Formula & Space group & Theory & Cell volume V [Å³] & Number of formula units Z \\
\hline
Ba2Fe2O5 & Imma, no. 74 & r2SCAN+U & 529.9 & 4 \\